First-principles data

Compound  Symmetry  Functional  Remark  Result
rhombohedral HgIn₄As₄O  R3m  PBEsol  without LO-TO splitting  top zone-centre optical mode 504 cm⁻¹
trigonal V₁₀Ge₇  P3̄1m  r2SCAN  -  3d-projected local density of states at the Fermi level per eV per vanadium atom 0.93; 4s-projected local density of states at the Fermi level per eV per germanium atom 0.008; 4p-projected local density of states at the Fermi level per eV per germanium atom 0.066